Formula & Symmetry & Theory & Result \\
\hline
ZrNb$_2$Sn & Cmcm & r2SCAN & G 36.0 GPa; Young's modulus 99.3 GPa; Poisson's coefficient ν 0.38; crystallographic density D$_x$ 7.99 g/cm3; bulk modulus −V(∂P/∂V) 138 GPa; universal anisotropy index A^U 7.4 \\
ReRu & P$\bar{6}$m2 & r2SCAN & G 207 GPa; Young's modulus 524 GPa \\